Q: What does r2SCAN+rVV10 give for LuS3 (Cmcm)?
A: The ρ is 6.02 g/cm^3, the ΔE vs. competing phases is 153 meV atom⁻¹, the E_coh per atom is 4.76 eV per atom and the density of states at the Fermi level is 0.15 per eV per atom.

Task: estimate the r2SCAN result for YF3 (P63/m).
Answer: ρ 4.54 g/cm^3, ΔE vs. competing phases 18 meV atom⁻¹ and E_coh per atom 6.16 eV per atom
Experimentally, YF3 (Pnma) has a density of 5.07 g/cm³ and a cohesive energy of 6.14 eV per atom (heats of formation).

Q: What does r2SCAN give for Rb₂AuCl (P4/mmm)?
A: The ρ is 5.11 g/cm^3, the ΔE vs. competing phases is 50 meV atom⁻¹ and the E_coh per atom is 2.78 eV per atom.

Task: estimate the r2SCAN+rVV10 result for Lu₃Zn₂P₃S₂ (R3m).
Answer: ρ 6.60 g/cm^3, ΔE vs. competing phases 5 meV atom⁻¹ and E_coh per atom 4.87 eV per atom

Task: estimate the r2SCAN+U result for YMo₃O₆ (R3).
Answer: ρ 6.19 g/cm^3

Q: What does r2SCAN+rVV10 give for PdNbSbO5 (Pm)?
A: The ρ is 5.72 g/cm^3, the ΔE vs. competing phases is 186 meV atom⁻¹ and the E_coh per atom is 5.29 eV per atom.

Task: estimate the r2SCAN result for Zr₈O₃ (I4/mmm).
Answer: ρ 6.82 g/cm^3, ΔE vs. competing phases 74 meV atom⁻¹, E_coh per atom 6.49 eV per atom and density of states at the Fermi level 0.63 per eV per atom

Task: estimate the r2SCAN result for CoCu₂Be₂ (I4/mmm).
Answer: ρ 7.15 g/cm^3, ΔE vs. competing phases -5 meV atom⁻¹, E_coh per atom 4.19 eV per atom and density of states at the Fermi level 0.21 per eV per atom